Task: estimate the PET-OMAD-S (machine-learned potential) result for B2 YAu.
Answer: mean linear thermal expansion coefficient at 300 K 14.71 10⁻⁶/K, mean Grüneisen parameter at 300 K 2.157, heat capacity at constant pressure at 300 K 50.38 J/(mol K) and entropy at 298.15 K 100.48 J/(mol K)

Q: What does PBEsol give for L12 Pd₃Sn in Pm3̄m, #221?
A: The mean linear thermal expansion coefficient at 300 K is 12.04 10⁻⁶/K, the mean Grüneisen parameter at 300 K is 2.553, the heat capacity at constant pressure at 300 K is 98.76 J/(mol K) and the entropy at 298.15 K is 151.28 J/(mol K).
Measurements on it find a linear thermal expansion coefficient of 12.8 10⁻⁶/K (293 K).

Q: What does PBEsol give for WC-type VN?
A: The mean linear thermal expansion coefficient at 300 K is 4.436 10⁻⁶/K, the mean Grüneisen parameter at 300 K is 1.481, the heat capacity at constant pressure at 300 K is 32.78 J/(mol K) and the entropy at 298.15 K is 20.40 J/(mol K).
Experiment gives VN (Fm-3m) a heat capacity of 9.08 cal/(mol K) (298.15 K, low-temperature calorimetry) and a standard entropy of 8.9 cal/(mol K) (298 K, nonstoichiometric compound). Experiment gives VN (fcc, Fm-3m) a linear thermal expansion coefficient of 8.1 10⁻⁶/K.

Task: estimate the PBEsol result for chalcopyrite MgSiAs₂.
Answer: mean linear thermal expansion coefficient at 300 K 2.853 10⁻⁶/K, mean Grüneisen parameter at 300 K 0.334, heat capacity at constant pressure at 300 K 89.08 J/(mol K) and entropy at 298.15 K 118.96 J/(mol K)

Task: estimate the PBEsol result for Sc4CuRu3 in Im-3m.
Answer: mean linear thermal expansion coefficient at 300 K 9.755 10⁻⁶/K, mean Grüneisen parameter at 300 K 1.697, heat capacity at constant pressure at 300 K 192.72 J/(mol K) and entropy at 298.15 K 253.68 J/(mol K)

Q: What does r2SCAN give for CuAu-ordered CuInS2 in P-4m2?
A: The mean linear thermal expansion coefficient at 300 K is 8.258 10⁻⁶/K, the mean Grüneisen parameter at 300 K is 1.028, the heat capacity at constant pressure at 300 K is 92.28 J/(mol K) and the entropy at 298.15 K is 133.24 J/(mol K).

Task: estimate the PBEsol result for LuZrRu₂ in Fm3̄m, #225.
Answer: mean linear thermal expansion coefficient at 300 K 7.540 10⁻⁶/K, mean Grüneisen parameter at 300 K 1.683, heat capacity at constant pressure at 300 K 97.64 J/(mol K) and entropy at 298.15 K 139.32 J/(mol K)

Task: estimate the PET-OMAD-S (machine-learned potential) result for MgSeO in P2₁3, #198.
Answer: mean linear thermal expansion coefficient at 300 K 12.05 10⁻⁶/K, mean Grüneisen parameter at 300 K 1.196, heat capacity at constant pressure at 300 K 66.18 J/(mol K) and entropy at 298.15 K 78.69 J/(mol K)

Q: What does PET-OMAD-S (machine-learned potential) give for Sc4P3S in Pm-3m?
A: The mean linear thermal expansion coefficient at 300 K is 10.38 10⁻⁶/K, the mean Grüneisen parameter at 300 K is 1.567, the heat capacity at constant pressure at 300 K is 178.72 J/(mol K) and the entropy at 298.15 K is 184.64 J/(mol K).

Q: What does PET-OMAD-S (machine-learned potential) give for Co4Al5Si3 in P-43m?
A: The mean linear thermal expansion coefficient at 300 K is 10.25 10⁻⁶/K, the mean Grüneisen parameter at 300 K is 1.633, the heat capacity at constant pressure at 300 K is 267.4 J/(mol K) and the entropy at 298.15 K is 284.8 J/(mol K).

Q: What does r2SCAN give for Mg₄AsPN₆ in Cm, #8?
A: The mean linear thermal expansion coefficient at 300 K is 4.108 10⁻⁶/K, the mean Grüneisen parameter at 300 K is 0.775, the heat capacity at constant pressure at 300 K is 197.3 J/(mol K) and the entropy at 298.15 K is 155.5 J/(mol K).

Task: estimate the PET-OMAD-S (machine-learned potential) result for Mo3C2P in R32.
Answer: mean linear thermal expansion coefficient at 300 K 4.758 10⁻⁶/K, mean Grüneisen parameter at 300 K 1.494, heat capacity at constant pressure at 300 K 115.80 J/(mol K) and entropy at 298.15 K 100.32 J/(mol K)